r2SCAN+rVV10 run on koettigite (Zn3(AsO4)2·8H2O) finished: shortest H–O bond length = 0.98 Å, shortest As–O bond length = 1.69 Å, shortest Zn–O bond length = 2.02 Å
r2SCAN+U+rVV10 run on Rb2TlMn2Cl7 (#139) finished: shortest Mn–Cl bond length = 2.50 Å, shortest Rb–Cl bond length = 3.24 Å, shortest Tl–Cl bond length = 3.49 Å
r²SCAN run on YPd2GaSi (P4/nmm) finished: shortest Pd–Si bond length = 2.34 Å, shortest Pd–Ga bond length = 2.54 Å, shortest Y–Pd bond length = 3.13 Å
r²SCAN run on Ba3AgAu3 (#44) finished: shortest Ag–Au bond length = 2.77 Å, Au–Au nearest-neighbor distance = 2.95 Å, shortest Ba–Au bond length = 3.33 Å
r²SCAN run on LiGdPdSn (#216) finished: shortest Gd–Pd bond length = 2.92 Å, shortest Li–Gd bond length = 2.92 Å, shortest Li–Sn bond length = 2.92 Å
r²SCAN run on HfPd9Sb2 (#123) finished: shortest Hf–Pd bond length = 2.80 Å, Pd–Pd nearest-neighbor distance = 2.80 Å, shortest Pd–Sb bond length = 2.82 Å
r2SCAN+U run on CuV5O12 (#5) finished: shortest V–O bond length = 1.64 Å, shortest Cu–O bond length = 1.99 Å
r²SCAN run on Sc4RhPd2In (#166) finished: shortest Sc–Rh bond length = 2.67 Å, shortest Sc–Pd bond length = 2.80 Å, shortest Sc–In bond length = 2.98 Å
r²SCAN run on HfTi2Rh (Immm) finished: shortest Hf–Rh bond length = 2.74 Å, shortest Ti–Rh bond length = 2.76 Å
r2SCAN+U run on CoP3O9 (#2) finished: shortest P–O bond length = 1.44 Å, shortest Co–O bond length = 1.88 Å
r²SCAN run on NbV5Cr6 (#71) finished: shortest V–Cr bond length = 2.52 Å, shortest Nb–Cr bond length = 2.61 Å
r²SCAN run on RhPdCu6 (#123) finished: Cu–Cu nearest-neighbor distance = 2.58 Å, shortest Pd–Cu bond length = 2.58 Å, shortest Rh–Cu bond length = 2.58 Å
r²SCAN run on Y10Si6B (#162) finished: shortest Y–B bond length = 2.55 Å, shortest Y–Si bond length = 2.94 Å
r2SCAN+rVV10 run on NaAgCdCl4 (#74) finished: shortest Ag–Cl bond length = 2.54 Å, shortest Cd–Cl bond length = 2.57 Å, shortest Na–Cl bond length = 2.71 Å
r²SCAN run on ScPd9In2 (#123) finished: Pd–Pd nearest-neighbor distance = 2.81 Å, shortest Sc–Pd bond length = 2.81 Å, shortest Pd–In bond length = 2.82 Å
r2SCAN+rVV10 run on NaAg2Br2Cl (#36) finished: shortest Ag–Cl bond length = 2.58 Å, shortest Na–Cl bond length = 2.64 Å, shortest Ag–Br bond length = 2.68 Å
r²SCAN run on PdZnIn (#139) finished: shortest Pd–Zn bond length = 2.64 Å, shortest Pd–In bond length = 2.82 Å
r²SCAN run on Sm3InS6 (#58) finished: shortest In–S bond length = 2.45 Å, shortest Sm–S bond length = 2.78 Å
r2SCAN+rVV10 run on C4H14O6P2Sn (P21/c) finished: shortest H–C bond length = 1.09 Å, shortest H–P bond length = 1.40 Å, shortest C–O bond length = 1.44 Å, shortest P–O bond length = 1.51 Å, shortest Sn–C bond length = 2.11 Å
r²SCAN run on Sc5RuAl2 (#55) finished: shortest Sc–Ru bond length = 2.63 Å, shortest Sc–Al bond length = 2.88 Å
r²SCAN run on V6PtGa5 (#71) finished: shortest Pt–Ga bond length = 2.59 Å, V–V nearest-neighbor distance = 2.65 Å, shortest V–Ga bond length = 2.66 Å
r²SCAN run on Ni2RuGa3 (#123) finished: shortest Ni–Ga bond length = 2.50 Å, shortest Ru–Ga bond length = 2.56 Å
r2SCAN+rVV10 run on ZrTe2Br2 (#12) finished: Te–Te nearest-neighbor distance = 2.70 Å, shortest Zr–Br bond length = 2.71 Å
r²SCAN run on ordered Mg0.5Zn0.5 (#62) finished: Zn–Zn nearest-neighbor distance = 2.70 Å, shortest Mg–Zn bond length = 2.74 Å
r²SCAN run on Ca3Ni2Zn2P4 (#164) finished: shortest Ni–P bond length = 2.25 Å, shortest Zn–P bond length = 2.37 Å, shortest Ca–P bond length = 2.90 Å, shortest Ca–Ni bond length = 3.05 Å
r2SCAN+rVV10 run on NaPuSnCl6 (#163) finished: shortest Pu–Cl bond length = 2.72 Å, shortest Na–Cl bond length = 2.75 Å, shortest Sn–Cl bond length = 2.84 Å
r2SCAN+U run on AlV2F9 (#164) finished: shortest Al–F bond length = 1.80 Å, shortest V–F bond length = 1.93 Å
r2SCAN+U run on Tl2CuCl3F (#71) finished: shortest Cu–F bond length = 1.94 Å, shortest Cu–Cl bond length = 2.33 Å, shortest Tl–Cl bond length = 3.06 Å
r²SCAN run on BiOF (#62) finished: shortest Bi–O bond length = 2.20 Å, shortest Bi–F bond length = 2.47 Å
r²SCAN run on K3YIn2O6 (#12) finished: shortest In–O bond length = 2.23 Å, shortest Y–O bond length = 2.29 Å, shortest K–O bond length = 2.69 Å
r²SCAN run on Tb3Os (Pnma) finished: shortest Tb–Os bond length = 2.73 Å
r²SCAN run on LiCuO2 (#12) finished: shortest Cu–O bond length = 1.83 Å, shortest Li–O bond length = 2.12 Å